Computed values

GGA-PBEsol gives GaIn2PAs2 (P3m1) a cell volume V (Z = 1) of 152.5 Å³.
vdW-DF3-opt2 gives strontium magnesium tetrafluoride (P21) a cell volume of 956.9 Å³ and a number of formula units Z of 12.
SevenNet-0 (machine-learned potential) predicts that PbSi3C2Ge2 (Pm) has a unit cell volume (Z = 2) of 273.3 Å³.
r2SCAN+D3(BJ)-ATM predicts that SnGeO4 (P2/c) has a volume of the conventional unit cell of 124.6 Å³ and a number of formula units Z of 2.
r²SCAN gives the Mg-Pd-Hg compound Mg3Pd2Hg (P4/mmm) a cell volume (6 atoms) of 103.5 Å³.
RPBE gives gamma-disilver tungstate (Fd-3m) a unit cell volume (56 atoms) of 910.0 Å³.
PET-OMAD-S (machine-learned potential) predicts that Si2GeSn (P3m1) has a cell volume V of 95.92 Å³, a number of formula units Z of 1 and a volume per atom of 23.98 Å³.
r²SCAN gives HgTa14Te2Se2 (P-4m2) a unit cell volume (Z = 1) of 417.6 Å³ and a volume per atom of 21.98 Å³.
r²SCAN predicts that the Ba-Ca-Mg compound Ba4Ca3Mg (P4/mmm) has a volume of the conventional unit cell of 412.0 Å³, a number of atoms in the cell of 8 and a volume per atom of 51.50 Å³.
PET-OMAD-S (machine-learned potential) predicts that SrPd2Au (R-3m) has a conventional cell volume (hexagonal axes, Z = 3) of 266.5 Å³.
r2SCAN+rVV10 predicts that RbSbO3 (R-3) has a unit cell volume (hexagonal axes, 30 atoms) of 489.6 Å³.
PET-MAD-S 1.6 (machine-learned potential) gives InAl3P2Bi2 (Cmm2) a unit cell volume (16 atoms) of 434.2 Å³.
r2SCAN+rVV10 gives the iridium platinum phosphide Ir3Pt2P2 (Cmcm) a cell volume (28 atoms) of 410.8 Å³.
WC gives the magnesium zinc cadmium oxide MgZnCdO3 (P1) a conventional cell volume of 159.1 Å³ and a number of formula units Z of 2.
r²SCAN gives LiRuNiGa (F-43m) a volume of the unit cell (16 atoms) of 193.9 Å³.
r2SCAN+rVV10 predicts that the La-Pt-Pb compound La2Pt2Pb (P4/mbm) has a unit cell volume of 248.6 Å³ and a number of atoms in the cell of 10.
EAM (force field) predicts that PtCu2 (P-3m1) has a volume of the conventional unit cell of 37.33 Å³ and a number of formula units Z of 1.
SevenNet-0 (machine-learned potential) gives Hg5SSeTe3 (Cm) a volume of the conventional unit cell of 672.1 Å³ and a number of formula units Z of 2.
GGA-PBEsol predicts that the Mn-Co-Al-In compound Mn2Co8Al3In3 (Pm) has a unit cell volume (16 atoms) of 200.4 Å³.
GGA-PBEsol predicts that Ru6AlSi (P4/mmm) has a conventional cell volume of 106.8 Å³ and a number of atoms in the cell of 8.
DFT-LDA gives zinc-blende GaAs (F-43m) a conventional cell volume (Z = 4) of 177.6 Å³ and a volume per atom of 22.20 Å³.
PET-OMat-S (machine-learned potential) gives Cd2Zn2Mg4TeSSe6 (Cm) a volume of the conventional unit cell of 866.6 Å³ and a number of formula units Z of 2.
PET-MAD-S 1.6 (machine-learned potential) predicts that BaSr3Li3AgAs4 (Cm) has a volume of the conventional unit cell (Z = 2) of 597.1 Å³.
B3LYP gives zircon-type europium(III) vanadate a cell volume V (24 atoms) of 341.3 Å³ and a volume per atom of 14.22 Å³.
r²SCAN predicts that HfZr3BN3 (Pm-3m) has a unit cell volume (8 atoms) of 99.84 Å³ and a volume per atom of 12.48 Å³.
GGA-PBEsol gives the Mg-Rh-Pd-Zn compound MgRhPdZn (F-43m) a cell volume (16 atoms) of 224.5 Å³ and a volume per atom of 14.03 Å³.
PBE+U gives NiCa2B2O6 (P21/c) a cell volume (22 atoms) of 257.0 Å³.
r²SCAN gives the manganese nickel antimonide Mn3Ni8Sb5 (Pm-3m) a conventional cell volume of 232.6 Å³ and a number of atoms in the cell of 16.
GGA-PBE predicts that the barium titanium tin oxide Ba2TiSnO6 (Fm-3m) has a unit cell volume of 555.2 Å³, a number of atoms in the cell of 40 and a volume per atom of 13.88 Å³.
r2SCAN+D3(BJ) predicts that WSnS2Se2 (P-6m2) has a cell volume of 129.4 Å³ and a number of formula units Z of 1.
r2SCAN+rVV10 predicts that C6H4N3Cl (P-1) has a unit cell volume (Z = 2) of 286.7 Å³.
PBEsol+D3(BJ) gives the potassium lithium bismuth chloride K2LiBiCl6 (P4/mmm) a unit cell volume of 288.2 Å³ and a number of atoms in the cell of 10.